Ti6InSb (Pm-3); r²SCAN+DMFT at 600 K with a fixed double counting; magnetic ions' share of the states at the poorer edge of the gap by DMFT, taken as 0 if there is no gap or a wide band sets it 0.00 %; electronic heat capacity coefficient by DMFT 37.36 mJ/(mol K²)
Mg2Ni (I4/mcm); DFT-r2SCAN; energy above hull 0.0 meV/atom; cohesive energy 2.81 eV/atom; states at Fermi level 0.32 per eV per atom; unenhanced Sommerfeld coefficient 2.28 mJ/(mol K²); density 3.54 g/cm³ [experiment: Mg2Ni (Mg2Ni type, P6222): density = 3.46 g/cm³]